Computed values

## La4RuAu (C2/c)
DFT (r2SCAN) results
elastic constant (C44): 12.9 GPa
elastic constant (C55): 16.5 GPa
elastic constant (C66): 11.2 GPa
elastic constant (C15): -0.7 GPa
elastic constant (C25): 0.5 GPa
elastic constant (C35): -6.3 GPa

## Co5Ge3(001) (#65), Co2Ge2-terminated, with Co3Ge beneath and, on the other side, Co3Ge-terminated, with Co2Ge2 beneath
DFT (r2SCAN) results
mean surface energy: 1.68 J/m²
mean tensile surface stress averaged over directions: 3.7 N/m

## MgHgSi2P4 (#82)
perturbation theory (r2SCAN) results
electronic permittivity, as AMSET was given it: 9.7

## MgCdCu3Al (#186)
DFT (r2SCAN) results
bulk modulus: 106 GPa

## PbSO3 (#62)
DFT (r2SCAN) results
r2SCAN gap without the coupling: 4.22 eV

## YScP (#139)
DFT (r2SCAN) results
interband ε2 (3 eV): 10
interband ε2 (5 eV): 9.9

## Hf4C2TeS (#187)
DFT (r2SCAN) results
mean Bader basin volume (Hf): 12.8 Å³
mean Bader basin volume (C): 14.8 Å³
mean Bader basin volume (Te): 27.3 Å³
mean Bader basin volume (S): 21.3 Å³

## Ta3W3Mo(11-20) (#160), slab thickness = 11.3 Å
HSEsol results
density of states within about 0.2 eV of the Fermi level: 0.574 states/eV per atom

## ZrTi3Ir4 (#123)
DFT (r2SCAN) results
mean Bader charge (Zr): 1.66 e
mean Bader charge (Ti): 1.52 e
mean Bader charge (Ir): -1.55 e

## LiAc2SbS6 (#14)
DFT (r2SCAN) results
energy above hull: 31 meV/atom
cohesive energy: 4.48 eV/atom
density: 5.43 g/cm³
formation energy with spin-orbit coupling: -1.582 eV/atom

## Sr(OH)Br (#12)
hybrid DFT (HSE06) results
calculated least direct gap: 5.75 eV
calculated band gap with spin-orbit coupling: 5.69 eV

## Lu2Cu(SO4)2(TeO3)2 (#2), at 300 kelvin
DFT (r2SCAN) results
cubic forces at classical thermal displacements percent of harmonic: 14
four phonon percent of heat carrying phonons scattering: 17
tunnelling percent of conductivity: 13